- CsEuO₂ (space group P6₃/mmc): DFT (r2SCAN) magnetic moment 6.0 μB per formula unit
- C1b MnPtSb: DFT (r2SCAN) magnetic moment 4.17 μB per formula unit
- ThGa₂ (space group P6/mmm): DFT (r2SCAN) magnetic moment 0.00 μB per formula unit
- ZnCr₂Te₄ (space group Fd-3m): DFT (PBE) magnetic moment 5.96 μB per formula unit
- indium monotelluride (InTe) (space group R3m): HSE06+D3 magnetic moment 0.00 μB per formula unit
- MnTiS2Br2 (space group Pmm2): rev-vdW-DF2 (remark: another spin order may be lower) magnetic moment 3.87 μB per formula unit
- PbIn2NpCl8 (space group P2/m): r2SCAN+rVV10 magnetic moment 3.0 μB per formula unit
- Mn₂Ga₂Ge (space group P-3m1): DFT (r2SCAN) (remark: another spin order may be lower) magnetic moment 5.13 μB per formula unit
- Ti3Nb2Mn (space group P21/m): DFT (r2SCAN) magnetic moment 0.35 μB per formula unit
- CuCo2Sn2 (space group Pmma): DFT (PBEsol) (remark: another spin order may be lower) magnetic moment 0.53 μB per formula unit
- Sc3TiVSi3 (space group P-31m): DFT (PBE) magnetic moment 0.00 μB per formula unit
- Ca₆SiBi₂ (space group P-62m): r2SCAN+rVV10 magnetic moment 2.00 μB per formula unit
- PrZnSbO (space group P4/nmm): hybrid DFT (HSE06) (remark: other calculations of this phase find no net moment) magnetic moment 2.0 μB per formula unit
- Ca4RhZn (space group C2/c): DFT (r2SCAN) magnetic moment 0.00 μB per formula unit
- ScAlCO (space group P63mc): DFT (r2SCAN) magnetic moment 0.00 μB per formula unit
- AuCdVF₆ (space group P-31c): PBE+U (remark: another spin order may be lower) magnetic moment 2.00 μB per formula unit